Calculated properties

We ran r²SCAN on rhombohedral AgBi2RhO6 (R3) and found that its C15 is 5.8 GPa.